DFT results

HSE06+SOC gives positive charge carriers (holes) in Ag₂CdSe₄Si (space group I-42m) a S (600 K, doping 1e+18 cm⁻³) of 679 μV/K, a S (600 K, doping 1e+19 cm⁻³) of 481 μV/K, a S (600 K, doping 1e+20 cm⁻³) of 286 μV/K and a S (600 K, doping 1e+21 cm⁻³) of 117 μV/K.

HSE06+SOC predicts that conduction electrons in CuLa₂S₄ (space group P2₁/c) has a S (600 K, doping 1e+18 cm⁻³) of -728 μV/K, a S (600 K, doping 1e+19 cm⁻³) of -530 μV/K, a S (600 K, doping 1e+20 cm⁻³) of -332 μV/K and a S (600 K, doping 1e+21 cm⁻³) of -134 μV/K.

HSE06 predicts that positive charge carriers (holes) in ClMoO₄Tm (space group C2/m) has a S (600 K, doping 1e+18 cm⁻³) of 747 μV/K, a S (600 K, doping 1e+19 cm⁻³) of 549 μV/K, a S (600 K, doping 1e+20 cm⁻³) of 350 μV/K and a S (600 K, doping 1e+21 cm⁻³) of 141 μV/K.

r2SCAN+SOC predicts that holes in Ag2MgSiTe4 (space group I-42m) (remark: The undoped crystal's own electrons and holes change the coefficient by 10 μV/K or more up to 10¹⁸ per cm³ at 900 K, and the second set's often at heavier doping and lower temperature too. Those values hang on the gap, and on giving electrons and holes the same relaxation time. r2SCAN usually makes a gap too narrow. HSE06 gives these bands a gap of 1.22 eV) has a S (600 K, doping 1e+18 cm⁻³) of 563 μV/K, a S (600 K, doping 1e+19 cm⁻³) of 371 μV/K, a S (600 K, doping 1e+20 cm⁻³) of 207 μV/K and a S (600 K, doping 1e+21 cm⁻³) of 99 μV/K.

HSE06+SOC gives holes in LiY(BH4)4 (space group P-42m) a S (600 K, doping 1e+18 cm⁻³) of 750 μV/K, a S (600 K, doping 1e+19 cm⁻³) of 552 μV/K, a S (600 K, doping 1e+20 cm⁻³) of 355 μV/K and a S (600 K, doping 1e+21 cm⁻³) of 164 μV/K.

r2SCAN+SOC predicts that electrons in Tm2CdGe2 (space group P4/mbm) (remark: The undoped crystal's own electrons and holes change the coefficient by 10 μV/K or more up to 10²¹ per cm³ at 300 K, up to 10²¹ at 600 K and up to 10²¹ at 900 K, and the second set's often at heavier doping and lower temperature too. Those values, of which some even have their sign reversed, hang on the overlap, and on giving electrons and holes the same relaxation time. r2SCAN can close a real gap. In the DFT code and without spin-orbit coupling, HSE06 gives these bands no gap) has a S (600 K, doping 1e+18 cm⁻³) of 3 μV/K, a S (600 K, doping 1e+19 cm⁻³) of 3 μV/K, a S (600 K, doping 1e+20 cm⁻³) of 3 μV/K and a S (600 K, doping 1e+21 cm⁻³) of 5 μV/K.

r2SCAN+SOC predicts that positive charge carriers (holes) in AlLaO₃ (space group I4/mcm) has a S (600 K, doping 1e+18 cm⁻³) of 832 μV/K, a S (600 K, doping 1e+19 cm⁻³) of 634 μV/K, a S (600 K, doping 1e+20 cm⁻³) of 436 μV/K and a S (600 K, doping 1e+21 cm⁻³) of 246 μV/K.

r2SCAN+SOC gives conduction electrons in HgSnYb (space group P6₃mc) (remark: The undoped crystal's own electrons and holes change the coefficient by 10 μV/K or more up to 10²¹ per cm³ at 300 K, up to 10²¹ at 600 K and up to 10²¹ at 900 K, and the second set's often at heavier doping and lower temperature too. Those values hang on the overlap, and on giving electrons and holes the same relaxation time. r2SCAN can close a real gap) a S (600 K, doping 1e+18 cm⁻³) of -70 μV/K, a S (600 K, doping 1e+19 cm⁻³) of -70 μV/K, a S (600 K, doping 1e+20 cm⁻³) of -69 μV/K and a S (600 K, doping 1e+21 cm⁻³) of -60 μV/K.

r2SCAN+SOC gives holes in KCrO3Cl (space group P21/c) (remark: The holes are so heavy that they may hop rather than move in bands, which the calculation assumes) a S (600 K, doping 1e+18 cm⁻³) of 803 μV/K, a S (600 K, doping 1e+19 cm⁻³) of 605 μV/K, a S (600 K, doping 1e+20 cm⁻³) of 406 μV/K and a S (600 K, doping 1e+21 cm⁻³) of 202 μV/K.

HSE06+SOC gives positive charge carriers (holes) in PtS₄Sn (space group P2/m) a S (600 K, doping 1e+18 cm⁻³) of 632 μV/K, a S (600 K, doping 1e+19 cm⁻³) of 434 μV/K, a S (600 K, doping 1e+20 cm⁻³) of 240 μV/K and a S (600 K, doping 1e+21 cm⁻³) of 89 μV/K.

HSE06+SOC gives conduction electrons in F₅H₄K (space group I4₁/a) a S (600 K, doping 1e+18 cm⁻³) of -524 μV/K, a S (600 K, doping 1e+19 cm⁻³) of -328 μV/K and a S (600 K, doping 1e+20 cm⁻³) of -147 μV/K.

HSE06+SOC gives conduction electrons in CuFS₂ (space group C222₁) a S (600 K, doping 1e+18 cm⁻³) of -3 μV/K, a S (600 K, doping 1e+19 cm⁻³) of -4 μV/K, a S (600 K, doping 1e+20 cm⁻³) of -5 μV/K and a S (600 K, doping 1e+21 cm⁻³) of -20 μV/K.